{"compound": "monoclinic BiNaRb2F6", "space_group": "P21/c", "method": "r²SCAN, of the electrons alone, at long wavelengths", "real part of the refractive index": 1.499, "optical anisotropy Δn": 0.004}
{"compound": "orthorhombic Mn3Rb2Te4", "space_group": "C222", "method": "r²SCAN+rVV10", "largest site-resolved magnetic moment [μB]": 4.31, "μ_0M [T]": 0.20, "ferromagnetic stabilization energy relative to the lowest competing magnetic order [meV per magnetic atom]": -240.7}
{"compound": "orthorhombic Sn2Pb2AuRb3", "space_group": "Pmmn", "method": "r²SCAN+rVV10", "heat of formation [eV per atom]": -0.35}
{"compound": "orthorhombic SnSr2S4", "space_group": "Ama2", "method": "r²SCAN+rVV10", "heat of formation [eV per atom]": -1.65}
{"compound": "triclinic Pb2NaKO3", "space_group": "P1", "method": "HSE06 with spin-orbit coupling", "Rashba parameter at the valence band maximum (HSE06) [eV Å]": 0.27, "overall weight of one spin axis in the CB-edge spin texture with the HSE06 hybrid functional [%]": 54, "HSE06+SOC band gap indirectness (E_dir − E_g) [eV]": 0.02, "overall single-axis fraction of the VBM spin texture (HSE06) [%]": 59, "ΔE_valley (VBM, HSE06) [meV]": 0.000}
{"compound": "rhombohedral H3OPbI3", "space_group": "R3", "method": "r²SCAN with spin-orbit coupling", "valley splitting Δ_v of the valence band edge at the r²SCAN level [meV]": 0.000}
{"compound": "tetragonal CoNbGeH", "space_group": "P4/nmm", "method": "DFT-r2SCAN", "magnetic moment per atom [μ_B/atom]": 0.00}
{"compound": "cubic Ag3IrC6N6", "space_group": "Im-3m", "method": "DFT-r2SCAN", "magnetic moment per atom [μ_B/atom]": 0.00}
{"compound": "orthorhombic Ba3Cl6O8", "space_group": "Imm2", "method": "DFT-r2SCAN", "crystal density [g cm⁻³]": 3.64, "energy relative to competing phases [meV per atom]": 42, "atomisation energy per atom [eV per atom]": 3.69}
{"compound": "orthorhombic AlScYN3", "space_group": "Imm2", "method": "PET-OMat-S (machine-learned potential)", "volume [Å³/atom]": 11.8}
{"compound": "Ba2ZnP2", "space_group": "Ibam", "method": "rev-vdW-DF2", "heat of formation [eV per atom]": -0.98}
{"compound": "hexagonal MoPBr", "space_group": "P63mc", "system": "two-dimensional crystal, 2 layers", "method": "PBE+D3(BJ)", "energy of cleavage [J m⁻²]": 1.11}
{"compound": "tetragonal AlNaS2", "space_group": "I4/mcm", "method": "derived from G0W0 with the Bethe-Salpeter equation (from r²SCAN)", "calculated distance of the optical gap E_opt from 5.2 eV [eV]": 0.20}
{"compound": "rhombohedral FeNiO3", "space_group": "R3", "method": "DFT-r2SCAN", "crystal density [g cm⁻³]": 5.70, "atomisation energy per atom [eV per atom]": 4.89}
{"compound": "rhombohedral Au3Rb2SiAs", "space_group": "R3m", "method": "r²SCAN+rVV10", "volume [Å³/atom]": 27.7}
{"compound": "rhombohedral BAlN2", "space_group": "R3m", "method": "GLLB-SC", "calculated band gap [eV]": 5.44}
{"compound": "HfSiC2", "space_group": "P3m1", "system": "-1.6% uniaxial strain along [1-100]", "method": "DFT-PBE", "CBM effective mass [mₑ]": 0.38}
{"compound": "monoclinic Re2Y2C3", "space_group": "C2/m", "method": "DFT-r2SCAN", "volume [Å³/atom]": 14.3}
{"compound": "monoclinic Os4Ti2GdB", "space_group": "P2/m", "method": "DFT-r2SCAN", "largest site-resolved magnetic moment [μB]": 7.02, "μ_0M [T]": 0.69, "absolute DOS spin polarization at E_F [%]": 1, "ferromagnetic stabilization energy relative to the lowest competing magnetic order [meV per magnetic atom]": 2}
{"compound": "Th2PtSi3", "space_group": "Imm2", "method": "PBEsol with the coupling to phonons", "Sommerfeld coefficient [mJ/(mol K²)]": 7.87}
{"compound": "zinc blende BP", "space_group": "F-43m", "system": "at 2 GPa", "measured": "BP (cubic, F-43m) at ambient pressure: density 2.9 g/cm³ (298 K); BP (zincblende, F-43m) at ambient pressure: a = 4.538 Å (298 K)", "method": "DFT-PBEsol", "lattice constant a [angstrom]": 4.504, "crystal density [g cm⁻³]": 3.038, "mean nearest-neighbor separation [angstrom]": 1.950, "shortest P–X distance (X in the first shell) [angstrom]": 1.950, "maximum distance from P to its first-shell neighbors [angstrom]": 1.950, "dilatation ΔV/V [%]": -1.149}
{"compound": "cubic IrTaGe", "space_group": "F-43m", "system": "element: Ge", "method": "PBEsol, harmonic", "minimum PBEsol ω_opt at Γ (< 0 if imaginary) [1/cm]": 181, "PBEsol wavenumber of the highest mode at q = 0 with no LO-TO correction [1/cm]": 209, "lowest cell-doubling zone-boundary phonon frequency from PBEsol (imaginary frequencies given as negative) [1/cm]": 90, "most negative phonon frequency (PBEsol, 0 if no imaginary modes) [1/cm]": 0, "ω_max (PBEsol phonons) [1/cm]": 245, "average phonon frequency (PBEsol) [1/cm]": 168}
{"compound": "rhombohedral Ba2NH", "space_group": "R-3m", "system": "+1% biaxial strain in the (0001) plane, other dimensions held", "method": "PET-OMat-S (machine-learned potential)", "energy difference ΔE with respect to the unstrained lattice [meV per atom]": 1.364, "average in-plane normal stress (+ tensile, − compressive) [GPa]": 0.868}
{"compound": "tetragonal Fe2CaSi2", "space_group": "I4/mmm", "method": "DFT-r2SCAN", "shear modulus G [GPa]": 56, "Young's modulus (Y) [GPa]": 143}